Computed values

## Sn₄Ni₃Ti₄ in P4̄3m, #215
DFT-r2SCAN results
magnetic moment: 0.00 μB per atom

## chromium(III) oxychloride in Pmmn, #59
MS2 results
remark: in its own antiferromagnetic order
magnetic moment: 0.00 μB per atom

## Al₂₃Ca₁₆SbO₅₂ in I4̄, #82
DFT-r2SCAN results
magnetic moment: 0.00 μB per atom

## Ni₄PtCo₂ in Imm2, #44, (100) surface, 6.3 Å film
WC results
magnetic moment: 1.00 μB per atom

## Ti₄La₂Ba₂H₃O₉ in P6₃/mmc, #194
DFT-r2SCAN results
magnetic moment: 0.05 μB per atom

## PtLaGe in I4₁md, #109
DFT-r2SCAN results
magnetic moment: 0.00 μB per atom

## Fe₆Si in R3̄m, #166
DFT-PBEsol results
magnetic moment: 1.67 μB per atom

## Nb₂CoSr₃O₉ in C2/m, #12
r2SCAN+U results
magnetic moment: 0.00 μB per atom

## Cr₄Hf₂Si₅ in Ibam, #72
DFT-r2SCAN results
magnetic moment: 0.00 μB per atom

## Cu₂EuSrSe₂F₂ in P4mm, #99
DFT-r2SCAN results
magnetic moment: 0.88 μB per atom

## NiCsO₂ in C2/m, #12
DFT-r2SCAN results
remark: the magnetic order is undecided
magnetic moment: 0.00 μB per atom

## PuCs₂Cl₅ in Pnma, #62
r2SCAN+U results
magnetic moment: 0.62 μB per atom